First-principles data

| Crystal | Symmetry | Theory | Remark | Result |
|---|---|---|---|---|
| Ti4GaSiC2 | P-6m2 | r2SCAN | - | energy above hull 35 meV/atom; cohesive energy 6.04 eV/atom; states at Fermi level 0.33 per eV per atom; unenhanced Sommerfeld coefficient 6.24 mJ/(mol K²); density 4.92 g/cm³ |
| cubic La4N3O | No. 221 | r2SCAN | - | energy above hull 13 meV/atom; cohesive energy 6.08 eV/atom; states at Fermi level 0.20 per eV per atom; unenhanced Sommerfeld coefficient 3.76 mJ/(mol K²); density 7.00 g/cm³ |
| rhombohedral Mo2Se2TaTe4 | No. 160 | r2SCAN+rVV10 | - | energy above hull 1 meV/atom; cohesive energy 4.49 eV/atom; states at Fermi level 0.24 per eV per atom; unenhanced Sommerfeld coefficient 5.13 mJ/(mol K²); density 7.85 g/cm³; formation energy with spin-orbit coupling -0.510 eV/atom |
| tetragonal NiZn4Zr5 | No. 123 | r2SCAN | - | energy above hull 40 meV/atom; cohesive energy 4.21 eV/atom; states at Fermi level 0.42 per eV per atom; unenhanced Sommerfeld coefficient 10.0 mJ/(mol K²); density 7.17 g/cm³ |
| monoclinic GaTe4V2 | No. 12 | r2SCAN+rVV10 | - | energy above hull 105 meV/atom; cohesive energy 3.70 eV/atom; states at Fermi level 0.34 per eV per atom; unenhanced Sommerfeld coefficient 5.60 mJ/(mol K²); density 6.31 g/cm³; formation energy with spin-orbit coupling -0.425 eV/atom |
| cubic As8Ga7In | No. 216 | r2SCAN | - | vibrational entropy (50 K) 59 J/(mol K); vibrational entropy (100 K) 179 J/(mol K); vibrational entropy (200 K) 386 J/(mol K); vibrational entropy (298 K) 530 J/(mol K); vibrational entropy (600 K) 798 J/(mol K); vibrational entropy (1000 K) 1000 J/(mol K) |
| glassy Si0.89Al0.11O0.205N1.16 | - | r2SCAN+rVV10 | a learned potential made the glass | vibrational entropy at 300 K 1.25 k_B per atom; zero-point energy 109 meV/atom |
| orthorhombic B2PrRu2 | No. 70 | r2SCAN | - | energy above hull 0.0 meV/atom; states at Fermi level 0.41 per eV per atom; unenhanced Sommerfeld coefficient 4.85 mJ/(mol K²); density 8.11 g/cm³ |
| monoclinic DyP2Pt8 | No. 12 | r2SCAN | 4f levels left out | energy above hull 0.0 meV/atom; states at Fermi level 0.40 per eV per atom; unenhanced Sommerfeld coefficient 10.3 mJ/(mol K²); density 16.64 g/cm³; formation energy with spin-orbit coupling -0.679 eV/atom |
| Mg2Zr3N5 | I4/mmm | r2SCAN, harmonic | - | ratio of the lowest phonon gap's upper edge to its lower (1 if there is no gap) by r2SCAN 1; zero-point energy by r2SCAN 67.1 meV per atom; vibrational entropy at 298 K by r2SCAN 169 J/(mol K) |
| tetragonal FeIr6W | No. 123 | r2SCAN | - | energy above hull 0.0 meV/atom; cohesive energy 7.19 eV/atom; states at Fermi level 0.58 per eV per atom; unenhanced Sommerfeld coefficient 10.96 mJ/(mol K²); density 20.41 g/cm³; formation energy with spin-orbit coupling -0.261 eV/atom |
| cubic Co2InTi | No. 225 | r2SCAN | - | energy above hull 0.0 meV/atom; cohesive energy 4.40 eV/atom; states at Fermi level 0.29 per eV per atom; unenhanced Sommerfeld coefficient 2.80 mJ/(mol K²); density 8.30 g/cm³ |